When PdPtAs4 in P21/c is calculated with PET-OMAD-S (machine-learned potential), the volume of the unit cell is 215.2 Å³ and the number of formula units Z is 2.

We ran r²SCAN on V3Au2 in I4/mmm and found that its volume of the unit cell is 148.5 Å³ and its number of formula units Z is 2.

We ran rVV10 on Br (elemental bromine) in P2₁/c and found that its unit-cell volume (4 atoms) is 125.5 Å³.

We ran r²SCAN on In₂AsP in P3m1 and found that its volume of the unit cell is 108.3 Å³ and its number of formula units Z is 1.

We ran AM05 on Ir2CoNiCu2Al6 in I4mm and found that its conventional cell volume (24 atoms) is 301.9 Å³.

We ran r²SCAN on orthorhombic barium dibromide and found that its unit cell volume (Z = 4) is 414.5 Å³.

We ran r2SCAN+rVV10 on (H₃O)₂KAl₃F₁₂ in R-3m and found that its unit-cell volume (hexagonal axes) is 907.9 Å³ and its number of formula units Z is 3.

When Zr₂AgIn in Cmmm is calculated with HSE03, the volume of the unit cell (8 atoms) is 167.0 Å³.

When ZrCuAl in Imma is calculated with PET-OMAD-S (machine-learned potential), the cell volume V is 190.5 Å³, the number of atoms in the cell is 12 and the volume per atom is 15.88 Å³.

When goslarite (ZnSO₄·7H₂O) is calculated with r2SCAN+D3, the unit cell volume (108 atoms) is 928.8 Å³.

We ran r2SCAN+rVV10 on GaV(P₂O₇)₂ in P2₁ and found that its unit cell volume (Z = 2) is 466.8 Å³.

We ran r²SCAN on alpha-tungsten monoboride in I4₁/amd and found that its conventional cell volume (16 atoms) is 165.3 Å³.